First-principles data

Within DFT-r2SCAN, Sr2Ag3Ge5 (P-4m2) is found to have a density of 6.56 g/cm³, an energy above the convex hull of competing phases of 55 meV per atom, a cohesive energy (E_coh) of 3.47 eV/atom and a density of states at the Fermi level of 0.31 per eV per atom.
Within r2SCAN+U, tetragonal LiCdWF₈ (I4̄) is found to have a computed minimum direct energy gap of 3.36 eV.